Calculated properties

r²SCAN+U predicts that Mo2Gd2O7 [I4_1/a] has an electron effective mass of 1.70 electron masses.
DFT (r2SCAN) gives FeCaSrH6 [F-43m] an electron effective mass of 1.13 electron masses.
rVV10 predicts that C6H6O4 [P2_1] (at a pressure of 2 GPa) has an electron effective mass of 2.03 electron masses.
DFT (r2SCAN) predicts that KRb3Cs2F6 [C2/m] has an electron effective mass of 0.48 electron masses.
r²SCAN+rVV10 predicts that UK2RbTe4 [P2/m] has an electron effective mass of 3.50 electron masses.
r²SCAN+U+rVV10 predicts that CoMn2O6 [Cmce] has an electron effective mass of 1.50 electron masses.
r²SCAN+D3(BJ) gives Sc3SbSe2Te4 [Pm] an electron effective mass of 0.72 electron masses.
HISS gives Pb2FeC6P6 [P-3] an electron effective mass of 0.43 electron masses.
DFT (r2SCAN) predicts that In2K2Rb4O5 [C2/m] has an electron effective mass of 0.56 electron masses.
r²SCAN+U predicts that barium chromate(V) (Ba3Cr2O8) [C2] has an electron effective mass of 13.00 electron masses.
rVV10 gives Pb2ZnO2I2 [C2/m] an electron effective mass of 0.43 electron masses.
mBEEF gives Ba2GeTe3 [P-3m1] an electron effective mass of 0.30 electron masses.
SCAN predicts that CsSbF4 [C2] (on the lattice of CsAsF4) has an electron effective mass of 1.20 electron masses.
r²SCAN+D3(BJ) predicts that Ga2Te2S3 [C2/m] has an electron effective mass of 0.39 electron masses.
rev-vdW-DF2 gives tungsten(VI) oxytetrabromide (WOBr4) [I4] an electron effective mass of 0.80 electron masses.
hybrid DFT (HSE06) predicts that BeCu2SnTe4 [I-4] has an electron effective mass of 0.21 electron masses.